crystal  symmetry  method  result
Y2Ni3PtGa4  P-4m2  r2SCAN meta-GGA  cell volume V (Z = 1) 164.4 Å³
Cs4K2Fe2O5  P42/mnm  PBE+U  cell volume V 669.0 Å³; number of atoms in the cell 26
HfZr3Pd2  P4mm  r2SCAN+SOC  cell volume V (6 atoms) 118.9 Å³; volume per atom 19.81 Å³
Rb2AgAsS4  P-1  r2SCAN+rVV10  cell volume V 439.0 Å³; number of formula units Z 2
Co2ZrAl  Fm-3m  r2SCAN+rVV10  cell volume V 222.9 Å³; number of atoms in the cell 16
WCuNi2  I-4m2  PET-OMat-S (machine-learned potential)  cell volume V (Z = 2) 97.68 Å³
Mn2Al5Ga  Cmmm  SevenNet-0 (machine-learned potential)  cell volume V 221.8 Å³; number of formula units Z 2
TbPd2P2  P-3m1  r2SCAN meta-GGA  cell volume V 89.50 Å³; number of formula units Z 1
titanium(IV) sulfide  Pa-3  DFT (PBEsol)  cell volume V 208.4 Å³; number of atoms in the cell 12; volume per atom 17.36 Å³
SnPbGe2  P-4m2  DFT-LDA  cell volume V (Z = 1) 116.5 Å³
half-Heusler HfCoSb  F-43m  revPBE  cell volume V 227.3 Å³; number of formula units Z 4
Fe3Pt2PdNi6  Pmm2  SevenNet-l3i5 (machine-learned potential)  cell volume V 148.9 Å³; number of atoms in the cell 12
Rb4LaNp3S8  R-3m  r2SCAN+rVV10  cell volume V (hexagonal axes) 1395 Å³; number of atoms in the cell 48
In2GaAl2N5  I-4m2  r2SCAN meta-GGA  cell volume V 250.5 Å³; number of formula units Z 2
WSi3C4  P-43m  DFT (PBEsol)  cell volume V 89.69 Å³; number of atoms in the cell 8
Ti2TaVGe2  P-4m2  DFT-LDA  cell volume V (Z = 1) 91.31 Å³; volume per atom 15.22 Å³